Computed values

HfTi<sub>3</sub>O<sub>8</sub> in No. 71, -0.8% [100] uniaxial strain / DFT-HSE06 / calculated min. direct gap: 3.810 eV / harmonic mean of the directional hole effective masses: 2.494 m_e / total energy per atom referenced to zero strain: 0.923 meV atom⁻¹ / uniaxial stress (tension positive): -3.415 GPa
CuAlCl4 in P-42c, interstitial H / DFT-HSE06 / charge-state transition level (+1/0) referenced to the VBM: 1.49 eV / charge-state transition level (+1/0) under the CBM: 3.00 eV / charge-state transition level (0/−1) referenced to the VBM: 2.05 eV / charge-state transition level (0/−1) under the CBM: 2.44 eV
α′-Ag3In in Pm-3m, +0.5% uniaxial strain along [111] / DFT-PBEsol (remark: doubtful: the k-mesh, or the interpolation on it, may be too coarse; without LO-TO splitting) / top zone-centre optical mode: 158 cm^-1
Ca<sub>2</sub>YbCu<sub>2</sub>O<sub>4</sub>Cl<sub>2</sub> in No. 139 / r2SCAN+U / 2p orbital population per O atom (occupied states): 5.1 / mean energy of the filled oxygen 2p states measured from the Fermi level: -4.29 eV / 3p orbital population per Cl atom (occupied states): 5.7 / mean energy of the filled chlorine 3p states measured from the Fermi level: -4.80 eV